r2SCAN run on YSc3 in Imm2 finished: net magnetic moment μ = 0.67 Bohr magnetons per atom
r²SCAN+rVV10 run on Rb2Sn2BiAs in P3m1 finished: density-of-states mass of conduction electrons = 0.45 m_0, CB effective density of states at room temperature = 7.6e+18 cm^-3, E_CB2 − E_CB1 = 0.91 eV, effective mass (holes) = 0.42 m_0, hole DOS effective mass = 1.4 m_0, VB effective density of states at room temperature = 4.1e+19 cm^-3